Computed values

CaAl2Si2-type BaMg2As2 was studied in PBEsol, where its unit cell volume equals 132.4 Å³ and its number of formula units Z equals 1. Sr2CaAg3 in P-3m1 was studied in PBEsol, where its unit cell volume (12 atoms) equals 323.4 Å³. Within HSE06, Cu2InAlSe2S2 in P1 is found to have a unit cell volume (8 atoms) of 173.3 Å³. SrGa4O7 (strontium gallium oxide) in C2/c was studied in PBEsol, where its unit cell volume (48 atoms) equals 681.7 Å³. Within revPBE+D3, Na9SbP2 in Immm is found to have a unit cell volume of 548.9 Å³ and a number of formula units Z of 2. Within LDA, EuRu4P12 (europium ruthenium phosphide) in Im-3 is found to have a unit cell volume (34 atoms) of 506.5 Å³. CdAl2O4 in P-42m was studied in r2SCAN, where its unit cell volume (7 atoms) equals 91.95 Å³ and its volume per atom equals 13.14 Å³. Within PBEsol, Ba2PdPtH8 in C2/m is found to have a unit cell volume (24 atoms) of 325.9 Å³.